Calculated properties

Within SOGGA, the IrTi₂Ge₂ (100) surface (P4/mnc, No. 128) (9.6 Å slab) is found to have a DOS within ~0.2 eV of EF of 0.616 states/eV per atom.